Simulation summary

Q: What does DFT-r2SCAN give for rock-salt LuS?
A: The magnetic moment is 0.00 μB per formula unit.

Task: estimate the DFT-HSE06 result for cubic VRhSb in F-43m (remark: other calculations of this phase find no net moment).
Answer: magnetic moment 1.58 μB/formula unit

Q: What does DFT-PBEsol give for trigonal Ni8Li3Cu in P-3m1 (remark: another spin order may be lower)?
A: The total spin moment per formula unit is 3.06 μB.

Q: What does DFT-r2SCAN give for triclinic BiZn2VO6 in P-1?
A: The net magnetisation is 0.00 μB per formula unit.

Task: estimate the r²SCAN+rVV10 result for orthorhombic RbThSe4 in Cmmm.
Answer: magnetic moment per formula unit 0.00 μB

Task: estimate the r²SCAN+U result for triclinic AgCu2(O2)(SO4)2 in P-1 (remark: the magnetic order is undecided).
Answer: magnetic moment 3.0 μB/formula unit

Q: What does r²SCAN+rVV10 give for triclinic ScZr2Br2Cl5 in P1?
A: The total magnetic moment per formula unit is 0.00 μB.

Q: What does DFT-r2SCAN give for orthorhombic Ac2ZrSe5 in Pnma?
A: The total magnetic moment is 0.00 μB per formula unit.